Simulation summary

Crystal & Space group & Functional & Result \\
\hline
NaBaIrH6 & F-43m & DFT-r2SCAN & maximum thickness-mode coupling k_t² for longitudinal bulk acoustic waves 6.9 %; piezoelectric charge coefficient d33 along the direction of its maximum 22.5 pC/N; largest e33 over all crystal orientations 0.57 C m⁻²; piezoelectric voltage coefficient g33 along the direction of its maximum 222.0 mV m/N; hydrostatic charge constant (dh) 0.0 pC/N; largest shear piezoelectric strain constant 39.0 pC/N \\
K2Dy3O(BO3)3 & Cm & DFT-r2SCAN & maximum thickness-mode coupling k_t² for longitudinal bulk acoustic waves 11.0 %; piezoelectric charge coefficient d33 along the direction of its maximum 23.3 pC/N; largest e33 over all crystal orientations 1.37 C m⁻²; largest transverse piezoelectric stress coefficient e31,f of a film clamped in plane 1.52 C m⁻²; piezoelectric voltage coefficient g33 along the direction of its maximum 149.0 mV m/N; highest thin-film figure of merit for energy harvesting (e31,f²/ε) 14.2 GPa \\
La1 O6 Ta1 Th1 & P321 & DFT-r2SCAN & maximum thickness-mode coupling k_t² for longitudinal bulk acoustic waves 1.5 %; largest e33 over all crystal orientations 0.75 C m⁻²; largest transverse piezoelectric stress coefficient e31,f of a film clamped in plane 1.47 C m⁻²; highest thin-film figure of merit for energy harvesting (e31,f²/ε) 9.9 GPa; hydrostatic charge constant (dh) 0.0 pC/N \\
Bi1 Ga1 O3 & Pc & DFT-r2SCAN & maximum thickness-mode coupling k_t² for longitudinal bulk acoustic waves 2.5 %; piezoelectric charge coefficient d33 along the direction of its maximum 14.4 pC/N; largest e33 over all crystal orientations 0.58 C m⁻²; largest transverse piezoelectric stress coefficient e31,f of a film clamped in plane 0.73 C m⁻²; piezoelectric voltage coefficient g33 along the direction of its maximum 106.1 mV m/N; highest thin-film figure of merit for energy harvesting (e31,f²/ε) 5.0 GPa \\
Ba2 F7 Li3 & P-42_1m & DFT-r2SCAN & maximum thickness-mode coupling k_t² for longitudinal bulk acoustic waves 0.3 %; piezoelectric charge coefficient d33 along the direction of its maximum 2.6 pC/N; largest e33 over all crystal orientations 0.11 C m⁻²; largest transverse piezoelectric stress coefficient e31,f of a film clamped in plane 0.13 C m⁻²; piezoelectric voltage coefficient g33 along the direction of its maximum 43.6 mV m/N; highest thin-film figure of merit for energy harvesting (e31,f²/ε) 0.3 GPa \\